| Formula | Symmetry | Method | Cell volume V (32 atoms) [Å³] |
|---|---|---|---|
| Cu$_{7}$Ge | Fm$\bar{3}$m | HISS+SOC | 390.9 |